Task: estimate the hybrid DFT (HSE06) result for MnZnO₂ in Pmc2₁.
Answer: theoretical minimum vertical gap between the valence and conduction bands 2.25 eV

Task: estimate the HSE06 + SOC result for free holes in Ga₂Ca₃N₄ in C2/c.
Answer: Seebeck coefficient at 600 K and a carrier concentration of 1e+18 cm⁻³ 584 μV K⁻¹, Seebeck coefficient at 600 K and a carrier concentration of 1e+19 cm⁻³ 387 μV K⁻¹, Seebeck coefficient at 600 K and a carrier concentration of 1e+20 cm⁻³ 204 μV K⁻¹ and Seebeck coefficient at 600 K and a carrier concentration of 1e+21 cm⁻³ 95 μV K⁻¹

Q: What does r2SCAN+rVV10 give for K2MgSiTe4 in I-42m?
A: The occupied Te 5p band centre relative to the VBM is -1.56 eV.

Q: What does r2SCAN+rVV10 give for Ag₂SiS₃ in Cc?
A: The E_f is -0.46 eV/atom.

Task: estimate the r2SCAN+rVV10 result for GeS₂ in Fd3̄m.
Answer: E_f -0.27 eV/atom
In the lab, GeS2 (phase not stated) shows a formation enthalpy of -125.4 kJ/mol (298 K).

Task: estimate the r2SCAN+rVV10 result for In₁₁S₁₆ in P4̄m2.
Answer: total magnetic moment per atom 0.00 μB per atom

Q: What does DFT (r2SCAN) give for Tl2UZrO6 in Fm-3m?
A: The convex hull distance ΔE_hull is 51 meV/atom, the cohesive energy Ec is 5.90 eV/atom, the density is 9.18 g/cm^3 and the heat of formation with spin-orbit effects included is -2.653 eV/atom.

Q: What does r2SCAN+U give for the v_O[0] defect in Ni₂K₂Si₂O₇ in C2/m (O-rich conditions)?
A: The energy of formation is 5.63 eV.

Q: What does DFT (r2SCAN) give for Pd₃NiAs₂ in Ibam?
A: The width of the hyperbolic frequency range is 0.00 eV and the average imaginary part of the interband relative permittivity (800–2500 nm) is 30.

Q: What does DFT (r2SCAN) give for V3Ir on GaAs(110)?
A: The interfacial energy σ is 1.51 J m⁻².

Task: estimate the DFT (r2SCAN) result for AgFeHf₂ in P4/mmm.
Answer: bare intraband plasma frequency ħω_p 4.24 eV, minimum principal-axis bare plasma energy ħω_p,min 3.09 eV, ħω of the lowest plasmon 13.45 eV, solar absorptivity of the opaque material 44 %, VLT (10 nm film) 30 % and width of the hyperbolic frequency range 0.00 eV

Q: What does r2SCAN + SOC give for electrons in the conduction band of NbLu₃O₇ in P1̄?
A: The maximum power factor divided by relaxation time at 300 K is 9.4 ×10¹⁰ W/(m K² s), the maximum power factor divided by relaxation time at 600 K is 18 ×10¹⁰ W/(m K² s) and the maximum power factor divided by relaxation time at 900 K is 25 ×10¹⁰ W/(m K² s).